Computed values

When tetragonal La₅CoIn (P4/mmm) is calculated with r2SCAN meta-GGA (remark: With all its spins parallel, the crystal lies 7.4 meV per spin above this order in r2SCAN, which is far less than in the model. So its spins don't follow the model, and none of these values can be relied on), the site-averaged Co spin moment m_s in atom-centred spheres is 1.26 μB.
We ran r2SCAN meta-GGA on monoclinic Sc₂CoSi₂ (C2/m) and found that its site-averaged Co spin moment m_s in atom-centred spheres is 0.64 μB.